DFT results

Within r2SCAN and r2SCAN+rVV10, AgAl5Se8 (P-42m) is found to have a max. polar LO freq. of 430 cm-1.